Simulation summary

Formula, Symmetry, Method, Result
PbBiAsS, R3m, HSE06 with spin-orbit coupling, band gap with spin-orbit coupling in HSE06 0.00 eV
ordered CuInTe0.5S1.5, No. 5, HSE06 with spin-orbit coupling, band gap with spin-orbit coupling in HSE06 1.01 eV; split-off energy of the valence edge in HSE06 0.173 eV; spin splitting at the valence edge in HSE06 21 meV; linear coefficient of the valence edge's spin splitting in HSE06 0.64 eV Å; share of Rashba's pattern in the valence edge's spins in HSE06 63 %; share of the valence edge's spins on one axis in HSE06 94 %